DFT results

DFT-r2SCAN predicts that Sc$_2$CuSb$_4$ (P$\bar{4}$m2) has a cell volume (7 atoms) of 161.9 Å³.

SevenNet-0 (machine-learned potential) gives Ba$_2$CrSbSO$_5$ (I4mm) a volume of the unit cell of 306.1 Å³, a number of atoms in the cell of 20 and a volume per atom of 15.31 Å³.